DFT results

HSE06 gives rhombohedral Ce3MnRb4S8 (R-3m) a calculated band gap Eg of 0.00 eV.

HSE06 gives wadeite-type K2O9Si4 a calculated band gap Eg of 6.64 eV.

HSE06 predicts that tetragonal F4HgTl4 (I4/m) has a calculated band gap Eg of 2.46 eV.

PBEsol+DMFT predicts that tetragonal CuFeSb (P4/nmm) has a calculated band gap Eg of 0.00 eV.